orthorhombic Na₂RhH₇ (Cmcm, No. 63) / DFT-r2SCAN / Bader charge of H: -0.26 e